Simulation summary

Calculations on InGaAsSb (#31) with PET-MAD-S 1.6 (machine-learned potential) yield a cell volume of 227.2 Å³, a number of formula units Z of 2 and a volume per atom of 28.41 Å³.
With HSE06 hybrid DFT, we obtain for KZn4P2As (#123) a volume of the conventional unit cell (8 atoms) of 169.9 Å³.
With r2SCAN+rVV10, we obtain for BaCaTe2 (P4/nmm) a volume of the conventional unit cell of 303.6 Å³ and a number of formula units Z of 2.
Calculations on Mo6IrAl (#200) with DFT-LDA yield a cell volume V (8 atoms) of 117.8 Å³.
With rVV10, we obtain for Hf2TiSe4S2 (C2/m) a cell volume V of 428.5 Å³ and a number of atoms in the cell of 18.
Calculations on K2NaBP2 (#71) with r2SCAN meta-GGA yield a volume of the conventional unit cell (Z = 2) of 331.8 Å³.
Calculations on In2F3 (#14) with r2SCAN+rVV10 yield a cell volume of 375.4 Å³, a number of atoms in the cell of 20 and a volume per atom of 18.77 Å³.
With r2SCAN meta-GGA, we obtain for Ti2AlC MAX phase (P63/mmc) a volume of the conventional unit cell of 110.7 Å³ and a number of formula units Z of 2.